Calculated properties

Within r2SCAN, VMgB4 (No. 191) is found to have an interband ε2 (3 eV) of 12 and an interband ε2 (5 eV) of 6.4.
CuRh3Sr2Sb4 (No. 115) was studied in r2SCAN, where its interband ε2 (3 eV) equals 6.0 and its interband ε2 (5 eV) equals 7.7.
Within r2SCAN, PdAgO2 (No. 47) is found to have an interband ε2 (0.5 eV) of 0.03, an interband ε2 (0.75 eV) of 2.1, an interband ε2 (1 eV) of 6.6, an interband ε2 (1.25 eV) of 8.1, an interband ε2 (1.5 eV) of 7.6 and an interband ε2 (2 eV) of 5.0.
SrLaAgSi3 (Fmmm) was studied in r2SCAN, where its interband ε2 (3 eV) equals 15 and its interband ε2 (5 eV) equals 8.0.
Within r2SCAN, Zr4Mg3 (No. 176) is found to have an interband ε2 (0.5 eV) of 67, an interband ε2 (0.75 eV) of 63, an interband ε2 (1 eV) of 49, an interband ε2 (1.25 eV) of 39, an interband ε2 (1.5 eV) of 28 and an interband ε2 (2 eV) of 23.
D022 zirconium trialuminide was studied in r2SCAN, where its interband ε2 (3 eV) equals 24 and its interband ε2 (5 eV) equals 14.
Within r2SCAN, RhCoFe6 (No. 123) is found to have an interband ε2 (3 eV) of 15 and an interband ε2 (5 eV) of 6.2.
In5Pt2Ca4 (No. 10) was studied in r2SCAN, where its interband ε2 (0.5 eV) equals 89, its interband ε2 (0.75 eV) equals 47, its interband ε2 (1 eV) equals 27, its interband ε2 (1.25 eV) equals 17, its interband ε2 (1.5 eV) equals 15 and its interband ε2 (2 eV) equals 12.
Al4Pd2Sc3 (No. 12) was studied in r2SCAN, where its interband ε2 (0.5 eV) equals 53, its interband ε2 (0.75 eV) equals 52, its interband ε2 (1 eV) equals 47, its interband ε2 (1.25 eV) equals 29, its interband ε2 (1.5 eV) equals 24 and its interband ε2 (2 eV) equals 14.
Bi2PtPd6 (No. 12) was studied in r2SCAN, where its interband ε2 (0.5 eV) equals 100, its interband ε2 (0.75 eV) equals 55, its interband ε2 (1 eV) equals 43, its interband ε2 (1.25 eV) equals 35, its interband ε2 (1.5 eV) equals 30 and its interband ε2 (2 eV) equals 21.
Within r2SCAN, Hf3ScN4 (No. 221) is found to have an interband ε2 (3 eV) of 0.50 and an interband ε2 (5 eV) of 3.2.
Ag4SbSe4 (No. 12) was studied in r2SCAN+rVV10, where its interband ε2 (0.5 eV) equals 11, its interband ε2 (0.75 eV) equals 11, its interband ε2 (1 eV) equals 8.0, its interband ε2 (1.25 eV) equals 6.7, its interband ε2 (1.5 eV) equals 7.8 and its interband ε2 (2 eV) equals 9.6.
Co5Mn (No. 189) was studied in r2SCAN, where its interband ε2 (0.5 eV) equals 53, its interband ε2 (0.75 eV) equals 41, its interband ε2 (1 eV) equals 35, its interband ε2 (1.25 eV) equals 33, its interband ε2 (1.5 eV) equals 31 and its interband ε2 (2 eV) equals 28.
EuZn2As2 (P-3m1) was studied in r2SCAN, where its interband ε2 (3 eV) equals 11 and its interband ε2 (5 eV) equals 12.
Au2V3 (No. 139) was studied in r2SCAN, where its interband ε2 (0.5 eV) equals 71, its interband ε2 (0.75 eV) equals 46, its interband ε2 (1 eV) equals 37, its interband ε2 (1.25 eV) equals 34, its interband ε2 (1.5 eV) equals 32 and its interband ε2 (2 eV) equals 30.
TmFe2O4 (C2/m) was studied in r2SCAN+U, where its interband ε2 (0.5 eV) equals 0.01, its interband ε2 (0.75 eV) equals 0.00, its interband ε2 (1 eV) equals 0.00, its interband ε2 (1.25 eV) equals 0.00, its interband ε2 (1.5 eV) equals 0.33 and its interband ε2 (2 eV) equals 0.74.
Sc4B3C4 (Cmmm) was studied in r2SCAN, where its interband ε2 (3 eV) equals 9.1 and its interband ε2 (5 eV) equals 6.5.
Ag5PdSc6 (No. 65) was studied in r2SCAN, where its interband ε2 (0.5 eV) equals 65, its interband ε2 (0.75 eV) equals 19, its interband ε2 (1 eV) equals 8.0, its interband ε2 (1.25 eV) equals 6.2, its interband ε2 (1.5 eV) equals 6.7 and its interband ε2 (2 eV) equals 5.7.
ZnCuRhMn (No. 119) was studied in r2SCAN, where its interband ε2 (0.5 eV) equals 14, its interband ε2 (0.75 eV) equals 40, its interband ε2 (1 eV) equals 45, its interband ε2 (1.25 eV) equals 48, its interband ε2 (1.5 eV) equals 43 and its interband ε2 (2 eV) equals 31.
RhIr (C2/m) was studied in r2SCAN, where its interband ε2 (0.5 eV) equals 143, its interband ε2 (0.75 eV) equals 80, its interband ε2 (1 eV) equals 62, its interband ε2 (1.25 eV) equals 49, its interband ε2 (1.5 eV) equals 39 and its interband ε2 (2 eV) equals 39.
Within r2SCAN, Au7Mn (No. 139) is found to have an interband ε2 (0.5 eV) of 43, an interband ε2 (0.75 eV) of 20, an interband ε2 (1 eV) of 22, an interband ε2 (1.25 eV) of 22, an interband ε2 (1.5 eV) of 12 and an interband ε2 (2 eV) of 8.6.
Within r2SCAN, AgPd9Mg2 (No. 123) is found to have an interband ε2 (3 eV) of 9.3 and an interband ε2 (5 eV) of 4.6.
Ni15Ti4Sb (No. 123) was studied in r2SCAN, where its interband ε2 (3 eV) equals 21 and its interband ε2 (5 eV) equals 7.6.
Hf (Im-3m) was studied in r2SCAN, where its interband ε2 (3 eV) equals 8.2 and its interband ε2 (5 eV) equals 8.6.
Within r2SCAN, Y2Cu2Ga3 (Cmcm) is found to have an interband ε2 (3 eV) of 10 and an interband ε2 (5 eV) of 9.5.
Y2NiRu (Amm2) was studied in r2SCAN, where its interband ε2 (3 eV) equals 15 and its interband ε2 (5 eV) equals 6.7.
Within r2SCAN, Mn3Ta2Si (No. 194) is found to have an interband ε2 (0.5 eV) of 85, an interband ε2 (0.75 eV) of 57, an interband ε2 (1 eV) of 46, an interband ε2 (1.25 eV) of 47, an interband ε2 (1.5 eV) of 33 and an interband ε2 (2 eV) of 29.
Within r2SCAN, La8AgSn2 (C2/m) is found to have an interband ε2 (3 eV) of 12 and an interband ε2 (5 eV) of 5.0.
Nb2Te (No. 129) was studied in r2SCAN+rVV10, where its interband ε2 (3 eV) equals 16 and its interband ε2 (5 eV) equals 12.
TiP-type HfAs was studied in r2SCAN, where its interband ε2 (0.5 eV) equals 48, its interband ε2 (0.75 eV) equals 40, its interband ε2 (1 eV) equals 34, its interband ε2 (1.25 eV) equals 32, its interband ε2 (1.5 eV) equals 30 and its interband ε2 (2 eV) equals 17.
Within r2SCAN, Zr2VCo2 (Immm) is found to have an interband ε2 (3 eV) of 19 and an interband ε2 (5 eV) of 8.5.
Within r2SCAN, PdCu2GeSe4 (No. 121) is found to have an interband ε2 (3 eV) of 3.8 and an interband ε2 (5 eV) of 6.2.